crystal & symmetry & theory & total magnetic moment per atom [Bohr magnetons per atom] \\
\hline
SiO$_2$ & Fd$\bar{3}$m & DFT (r2SCAN) & 0.00 \\
Sr$_2$CaRuO$_6$ & P2$_1$/c & DFT (r2SCAN) & 0.20 \\